Simulation summary

HSE predicts that substitutional As on the S site in Se2S in C2, No. 5 has a (0/−) defect level above the top of the valence band of 0.92 eV and a (0/−) defect level below the bottom of the conduction band of 1.12 eV. GGA-PBEsol predicts that RhAs in Pnma, No. 62 has a smallest principal value of the phonon-limited resistivity tensor at 300 K of 40.64 μΩ cm, an electrical resistivity anisotropy ratio (max/min) of 2.26, a phonon-limited electrical resistivity at 77 K from the Ziman formula of 8.72 μΩ cm, a phonon-limited temperature coefficient of resistivity α (300 K) of 0.359 % per K, an electron mean free time in the Drude model at 300 K of 9.5 fs and a ħω_p (PBEsol) of 3.11 eV. r2SCAN+U gives LiNiCr(PO4)2 in Pmma, No. 51 a magnetic moment of 0.00 Bohr magnetons per atom. HSE gives FeV(PO4)2F2 in P-1, No. 2 a calculated E_gap of 2.39 eV. vdW-DF2 predicts that AlB2N3 in P3m1, No. 156 has a calculated E_gap of 3.71 eV. r²SCAN predicts that BiScO4 in Cmmm, No. 65 has a formation energy of -2.14 eV/atom. r2SCAN + spin-orbit coupling predicts that holes in Li2SrSiO4 in P3121 (remark: The holes are so heavy that they may hop rather than move in bands, which the calculation assumes) has a Seebeck coefficient S at T = 600 K and doping concentration 1e+18 cm⁻³ of 834 μV/K, a Seebeck coefficient S at T = 600 K and doping concentration 1e+19 cm⁻³ of 635 μV/K, a Seebeck coefficient S at T = 600 K and doping concentration 1e+20 cm⁻³ of 438 μV/K and a Seebeck coefficient S at T = 600 K and doping concentration 1e+21 cm⁻³ of 245 μV/K. r2SCAN+rVV10 gives LaAgTe2 in P21/c, No. 14 a constant-volume specific heat (Cv, 298 K) of 0.195 kJ/(kg K). r²SCAN predicts that HfCuAu in I4mm, No. 107 has an imaginary part of the interband dielectric function at 3 eV of 11 and an imaginary part of the interband dielectric function at 5 eV of 12. HSE gives RbMnHP3O10 in C2/c, No. 15 an ε_∞ of 2.57, an optical index n of 1.60, a Δn of 0.083, a R (below E_g) of 0.054 and an electronic polarizability of 18.1 Å³ per formula unit. r²SCAN predicts that HfTa2Nb2 in R-3m has an imaginary part of the interband dielectric function at 3 eV of 15 and an imaginary part of the interband dielectric function at 5 eV of 18. r2SCAN+U predicts that Fe4OF6 in C2/c, No. 15 has an elastic constant C11 of 176 GPa, an elastic constant C12 of 88.8 GPa, an elastic constant C13 of 88.5 GPa, an elastic constant C22 of 164 GPa, an elastic constant C23 of 90.4 GPa and an elastic constant C33 of 181 GPa.